When Nb3Te4 in P63/m is calculated with HSE, the computed VBM–CBM gap is 0.00 eV. When Nb3Te4 (P63/m) is measured, the band gap is 0 eV (Nb3Te4 type, a metal, no gap).

We ran r2SCAN+rVV10 on KTl2UCl8 in P2/m, #10 and found that its abs(m_spin) on U (SOC) is 1.00 Bohr magnetons and its net μ_spin (SOC) is 0.93 μB per formula unit.

When YSnS in P4/nmm, #129 is calculated with r²SCAN, the magnitude of CQ(S) is 6.58 MHz and the highest S NQR frequency is 3.29 MHz.

When BaPd2GeSb in P4/nmm is calculated with r²SCAN, the ρλ along the worst axis is 28.6 ×10⁻¹⁶ Ω m².